Simulation summary

VMo2B2 [Cmmm, no. 65] by DFT-r2SCAN => formation energy -0.5 eV per atom
Ba2Ga2GeP2N8 [Pmn2_1, no. 31] by r2SCAN+rVV10 => formation energy -0.9 eV per atom
Nb2Co3Sn2 [R3m] by DFT-r2SCAN (remark: doubtful: it includes the strain energy of another functional's geometry) => formation energy -0.2 eV per atom
Rb3CrS3 [P-1, no. 2] by r2SCAN+rVV10 => formation energy -1.2 eV per atom
Rh6ZnGaSn4 [P6/mmm, no. 191] by DFT-HSE06 => formation energy -0.5 eV per atom
gamma-copper monobromide [F-43m, no. 216] by BEEF-vdW => formation energy -0.3 eV per atom; vs measured: formation enthalpy -104.6 kJ/mol (298 K)
SrCeP2 [R-3m, no. 166] by r2SCAN+rVV10 => formation energy -1.5 eV per atom
ZnGaAl [C2/m, no. 12] by DFT-r2SCAN => formation energy 0.1 eV per atom
BaMg2Sn [Cmcm, no. 63] by DFT-r2SCAN => formation energy -0.4 eV per atom
RbAuNpTe3 [Cmcm] by r2SCAN+rVV10 => formation energy -1.0 eV per atom
La2MgIr4P3 [P-4m2, no. 115] by DFT-r2SCAN => formation energy -1.0 eV per atom
SrAu4In6 [I-42m, no. 121] by DFT-r2SCAN => formation energy -0.3 eV per atom
NdCuIn3 [I4mm, no. 107] by mBEEF (remark: doubtful: it includes the strain energy of another functional's geometry) => formation energy -0.4 eV per atom
Rb2HgZnF6 [Fm-3m, no. 225] by BEEF-vdW => formation energy -2.4 eV per atom
SnSe [P21/m] by DFT-HSE06 => formation energy -0.4 eV per atom; vs measured: SnSe (SOL-B): formation enthalpy -22.6 kcal/mol (298 K)
Ta2Mo11As4 [C2/m, no. 12] by DFT-r2SCAN => formation energy -0.1 eV per atom